Simulation summary

1. BiErO<sub>4</sub> (C2/c): r²SCAN enthalpy of formation -2.24 eV per atom
2. C<sub>7</sub>H<sub>7</sub>FN<sub>2</sub>S (P2<sub>1</sub>/c): r2SCAN+rVV10 electric field gradient (EFG) V<sub>zz</sub> at sulfur nuclei 21.9 ×10²¹ V/m², asymmetry parameter of the electric field gradient at S 0.38, absolute value of the nuclear quadrupole coupling constant of sulfur 36.7 MHz, S NQR frequency ν<sub>NQR</sub> (highest line) 18.8 MHz, electric field gradient (EFG) V<sub>zz</sub> at fluorine nuclei 27.3 ×10²¹ V/m², asymmetry parameter of the electric field gradient at F 0.16
3. Al<sub>2</sub>AgBa<sub>2</sub> (C2/c): r²SCAN enthalpy of formation -0.23 eV per atom
4. IrLa<sub>2</sub>LiO<sub>6</sub>(011) surface (P2<sub>1</sub>/c), top layer 2 Li, then O: r²SCAN work function Φ 2.90 eV
5. La4AuAg2Ga (R-3m), (11-20) surface, 7.9 Å film: r2SCAN+SOC density of states N(E) averaged over approximately E<sub>F</sub> ± 0.2 eV 0.900 states/eV per atom
6. Sn<sub>4</sub>ZnMn<sub>3</sub>La<sub>2</sub> (P-4m2): GGA-PBEsol (remark: not the ground state) density of states N(E) averaged over approximately E<sub>F</sub> ± 0.2 eV 0.703 states/eV per atom, spin polarization near the Fermi level -43.88 %, highest spin magnetic moment among all atomic sites 3.439 μB
7. cubic ScS (100)/orthorhombic Cu<sub>2</sub>ZnSiS<sub>4</sub> (010): r2SCAN+rVV10 with HSE06 band edges (remark: this method failed a lab check: a barrier's change between two metals on one substrate) Schottky barrier Φ<sub>n</sub> 0.274 eV, Schottky barrier Φ<sub>p</sub> 2.43 eV
8. Cu<sub>5</sub>Sc (F-43m): r²SCAN (remark: without LO-TO splitting) highest Γ-point phonon frequency 352 1/cm
9. CuPd<sub>2</sub>Mg<sub>3</sub> (Cmmm): r²SCAN (remark: metallic, and in good metals electrons carry most of the heat) Pugh ratio (K/G) 2.94, longitudinal wave velocity 4.68 km/s, transverse acoustic velocity 2.26 km/s, average sound speed v<sub>avg</sub> 2.54 km/s, Debye temperature 303 K, minimal lattice thermal conductivity (k<sub>min</sub>) 0.82 W/(m K)
10. MgNa<sub>2</sub>GeCl<sub>6</sub> (R3): r²SCAN density-of-states mass of conduction electrons 2.4 m_0, effective conduction band density of states (300 K) 9.1e+19 per cm³, energy separation between the two lowest conduction bands 0.46 eV, hole effective mass m<sub>p</sub>* 6.4 m_0, m*<sub>DOS</sub>,h 13 m_0, effective density of states in the valence band at room temperature 1.2e+21 per cm³
11. TaSbS<sub>4</sub> (P2/m): r2SCAN+rVV10 single-crystal elastic constant C11 150 GPa, single-crystal elastic constant C12 23.5 GPa, single-crystal elastic constant C13 9.7 GPa, single-crystal elastic constant C22 119 GPa, single-crystal elastic constant C23 7.7 GPa, single-crystal elastic constant C33 32.4 GPa
12. GaCrSbO6 (P42nm), at 600 K: r2SCAN+U lattice thermal conductivity (κ<sub>l</sub>) along [100] 7.3 W/(m K), lattice thermal conductivity κ<sub>l</sub> in the b direction 7.3 W/(m K), LTC along the c-axis 7.5 W/(m K)
13. Zn<sub>3</sub>La<sub>7</sub> (C2/m): r²SCAN lightness (L*) 87, color coordinate a* -2, b* coordinate in CIELAB colour space 2, CIELAB chroma 2
14. TaNa<sub>2</sub>RbSe<sub>4</sub> (I-42m), point defect As<sub>Se</sub>, substituted fraction x = 1/16: GGA-PBEsol (remark: doubtful: the cells may differ in a second way, such as a distortion that only some of them made, so their differences needn't come from the stated change) ΔV<sub>atom</sub>/V<sub>atom</sub> -1.486 %
15. monoclinic Cu2SiS3 (Cc): r²SCAN (remark: signs depend on the cell's orientation) electro-optic tensor element r<sub>51</sub> 0.98 pm/V, electro-optic tensor element r<sub>13</sub> 0.81 pm/V, electro-optic tensor element r<sub>33</sub> 0.65 pm/V, electro-optic tensor element r<sub>53</sub> 0.30 pm/V
16. AuBa<sub>5</sub>P (P2<sub>1</sub>/m): r2SCAN+rVV10 (remark: metallic, and in good metals electrons carry most of the heat) Pugh ratio (K/G) 2.20, longitudinal wave velocity 2.19 km/s, transverse acoustic velocity 1.17 km/s, average sound speed v<sub>avg</sub> 1.30 km/s, Debye temperature 106 K, minimal lattice thermal conductivity (k<sub>min</sub>) 0.19 W/(m K)
17. Mn<sub>3</sub>Hf (P3m1): r²SCAN elastic shear modulus 83.2 GPa, modulus of elasticity 187 GPa, Poisson's ratio ν 0.12, crystal density 9.16 g/cm³, bulk modulus under hydrostatic loading 82.7 GPa, universal anisotropy index (5G_V/G<sub>R</sub> + K<sub>V</sub>/K<sub>R</sub> − 6) 0.04
18. ordered CaHf<sub>0.5</sub>Ti<sub>0.5</sub>O<sub>3</sub> (I4/m), under 6 GPa: HSE06 dilatation ΔV/V -3.097 %
19. K2TiSi3O9 (R3): r²SCAN (remark: signs depend on the cell's orientation) ionic contribution to the Pockels coefficient r<sub>11</sub> -1.28 pm/V, ionic contribution to the Pockels coefficient r<sub>33</sub> 0.74 pm/V, ionic contribution to the Pockels coefficient r<sub>41</sub> -0.86 pm/V, ionic contribution to the Pockels coefficient r<sub>13</sub> -0.06 pm/V, ionic contribution to the Pockels coefficient r<sub>51</sub> 0.09 pm/V, ionic contribution to the Pockels coefficient r<sub>22</sub> 0.19 pm/V
20. Tl2AgCuSe4 (I-4): r2SCAN+rVV10 ratio of absorption cross-section to particle volume for a small sphere suspended in water at wavelengths of 400 to 700 nm 17 μm²/μm³, ratio of absorption cross-section to particle volume for a small sphere suspended in water at wavelengths of 700 to 1350 nm 6.6 μm²/μm³
21. tetragonal calcium titanate perovskite, -2.25% strain along the [001] axis, no transverse cell relaxation: SCAN0 calculated bandgap 4.95 eV; vs experiment: unstrained CaTiO3 (Pnma): band gap = 3.4 eV
22. CuLa<sub>3</sub>SiS<sub>7</sub> (P6<sub>3</sub>), point defect Se<sub>S</sub> (site 3 of 3), substituted fraction x = 1/28: r²SCAN ΔE<sub>sub</sub> 0.51 eV
23. Co<sub>9</sub>Ge<sub>4</sub>B<sub>2</sub> (I-42m): r²SCAN logarithmic derivative of the magnetic moment with respect to volume 1.65, bulk modulus under hydrostatic loading 203 GPa
24. CoAl (110) bonded to Ti-terminated Ti<sub>2</sub>AlN (0001): r2SCAN+rVV10 reversible work per unit area to separate the interface into two free surfaces 4.84 J m-2, interfacial work of adhesion (bounded above by 2γ of the metal) 4.84 J m-2, θ<sub>c</sub> 35.8 deg, interfacial spacing d 2.18 angstrom